Simulation summary

Compound & Symmetry & Functional & Unit-cell volume [Å³] & Number of formula units Z \\
\hline
Mg4Sc4ZnNi & Cmmm & DFT-PBEsol & 406.2 & 2 \\